Y2AgBiO6 (space group R3, #146) | r2SCAN shifted to the HSE06 gap | ordinary refractive index at 589 nm 2.27 | nc(589 nm) 2.21